Simulation summary

## FLaSe [P-6m2]
LDA results
unit cell volume: 60.34 Å³
number of formula units Z: 1

## chalcopyrite AgAlSe2
PBEsol results
unit cell volume (Z = 4): 385.2 Å³